Computed values

| formula | symmetry | functional | result |
|---|---|---|---|
| RhHg2KCl8 | P-1 | r²SCAN+rVV10 | average K Bader charge 0.89 e; average Hg Bader charge 0.92 e; average Rh Bader charge 1.02 e; average Cl Bader charge -0.47 e |
| Pd6TaHf | P6_3/mmc | DFT-r2SCAN | average Hf Bader charge 1.85 e; average Ta Bader charge 1.58 e; average Pd Bader charge -0.57 e |
| DyRuAsO | P4/nmm | DFT-r2SCAN | average Dy Bader charge 2.09 e; average Ru Bader charge -0.23 e; average As Bader charge -0.45 e; average O Bader charge -1.40 e |
| La2Ag4Al5 | Immm | DFT-r2SCAN | average La Bader charge 1.45 e; average Ag Bader charge -1.19 e; average Al Bader charge 0.37 e |
| K2BeVSe4 | Fddd | r²SCAN+rVV10 | average K Bader charge 0.83 e; average Be Bader charge 1.62 e; average V Bader charge 1.39 e; average Se Bader charge -1.17 e |
| NiCuIn3 | Imma | DFT-r2SCAN | average Ni Bader charge -0.41 e; average Cu Bader charge -0.32 e; average In Bader charge 0.24 e |
| Sn2Mn3 | Pnma | DFT-r2SCAN | average Mn Bader charge 0.31 e; average Sn Bader charge -0.46 e |
| PdCrHf2 | P4/mmm | DFT-r2SCAN | average Hf Bader charge 1.14 e; average Cr Bader charge -0.83 e; average Pd Bader charge -1.44 e |
| NiCdK2F6 | Fm-3m | r²SCAN+U | average K Bader charge 0.90 e; average Cd Bader charge 1.50 e; average Ni Bader charge 1.49 e; average F Bader charge -0.80 e |
| Mn3CrP6Te2O24 | P1 | r²SCAN+U | average Mn Bader charge 1.71 e; average Cr Bader charge 2.02 e; average P Bader charge 3.88 e; average Te Bader charge 2.57 e; average O Bader charge -1.48 e |
| Cs8Au5I | I-4 | DFT-r2SCAN | average Cs Bader charge 0.72 e; average Au Bader charge -0.98 e; average I Bader charge -0.83 e |
| C3H7MnNO7 | P2_12_12_1 | r²SCAN+U+rVV10 | average N Bader charge -0.64 e; average H Bader charge 0.35 e; average Mn Bader charge 1.61 e; average C Bader charge 1.71 e; average O Bader charge -1.22 e |
| MnZnTeSe | R3m | r²SCAN+rVV10 | average Zn Bader charge 0.64 e; average Mn Bader charge 1.10 e; average Te Bader charge -0.69 e; average Se Bader charge -1.05 e |
| Au6Ag6Ca | Immm | DFT-r2SCAN | average Ca Bader charge 1.52 e; average Ag Bader charge 0.09 e; average Au Bader charge -0.35 e |
| CeSi5 | Immm | DFT-r2SCAN | average Ce Bader charge 1.37 e; average Si Bader charge -0.27 e |
| Ga9KFr2 | I-4m2 | DFT-r2SCAN | average Fr Bader charge 0.66 e; average K Bader charge 0.77 e; average Ga Bader charge -0.23 e |
| Cu4Gd4Cs2S9 | C2/m | DFT-r2SCAN | average Cs Bader charge 0.79 e; average Gd Bader charge 1.90 e; average Cu Bader charge 0.45 e; average S Bader charge -1.22 e |
| In5Cu | I4/mcm | DFT-r2SCAN | average Cu Bader charge -0.32 e; average In Bader charge 0.06 e |
| BiZr3F15 | P-1 | DFT-r2SCAN | average Bi Bader charge 2.38 e; average Zr Bader charge 2.92 e; average F Bader charge -0.74 e |
| MnLiKBr6 | P312 | r²SCAN+U+rVV10 | average K Bader charge 0.86 e; average Li Bader charge 0.90 e; average Mn Bader charge 1.46 e; average Br Bader charge -0.54 e |
| EuBa6Cl2F12 | P-6 | DFT-r2SCAN | average Ba Bader charge 1.69 e; average Eu Bader charge 1.70 e; average Cl Bader charge -0.82 e; average F Bader charge -0.85 e |
| GaRb2CsAs2 | Ibam | r²SCAN+rVV10 | average Cs Bader charge 0.65 e; average Rb Bader charge 0.73 e; average Ga Bader charge 0.57 e; average As Bader charge -1.34 e |
| TlSr2N | Cmcm | r²SCAN+rVV10 | average Sr Bader charge 1.34 e; average Tl Bader charge -0.74 e; average N Bader charge -1.94 e |
| C14H18N4O2 | P-1 | r²SCAN+rVV10 | average C Bader charge 0.27 e; average H Bader charge 0.04 e; average O Bader charge -0.51 e; average N Bader charge -0.84 e |
| ScBi2CaO6 | R3 | DFT-r2SCAN | average Ca Bader charge 1.59 e; average Bi Bader charge 2.02 e; average Sc Bader charge 2.09 e; average O Bader charge -1.29 e |
| SrThC3N6 | R3 | DFT-r2SCAN | average Sr Bader charge 1.65 e; average Th Bader charge 2.74 e; average C Bader charge 1.80 e; average N Bader charge -1.63 e |
| Mg2Pd2Al | Immm | DFT-r2SCAN | average Mg Bader charge 1.57 e; average Pd Bader charge -2.28 e; average Al Bader charge 1.43 e |
| Au3PdBa4 | Pmm2 | DFT-r2SCAN | average Ba Bader charge 1.20 e; average Pd Bader charge -1.19 e; average Au Bader charge -1.20 e |
| AuZn2Ga | P21/m | DFT-r2SCAN | average Au Bader charge -0.90 e; average Zn Bader charge 0.26 e; average Ga Bader charge 0.38 e |
| NbRh6In5 | Cmmm | DFT-r2SCAN | average Nb Bader charge 1.43 e; average Rh Bader charge -0.76 e; average In Bader charge 0.62 e |
| AlGa5Zn6 | C2/m | DFT-r2SCAN | average Zn Bader charge -0.07 e; average Ga Bader charge -0.08 e; average Al Bader charge 0.84 e |
| AgRuLa2 | Amm2 | DFT-r2SCAN | average La Bader charge 1.17 e; average Ru Bader charge -1.26 e; average Ag Bader charge -1.09 e |